DFT results

Ag₂PO₄ (Fddd) by DFT (r2SCAN) (remark: doubtful: it relaxed to a cell whose proportions differ from the given one's by over 8%) -> unit cell volume (Z = 8) 724.8 Å³
LaNi3PtIn6 (Amm2) by SevenNet-0 (machine-learned potential) -> unit cell volume (22 atoms) 436.1 Å³
LiCrSe2 (Pnnm) by DFT (r2SCAN) -> unit cell volume 141.3 Å³, number of formula units Z 2
GaCuClBr₃ (P1) by PET-OMAD-S (machine-learned potential) -> unit cell volume 168.1 Å³, number of atoms in the cell 6, volume per atom 28.01 Å³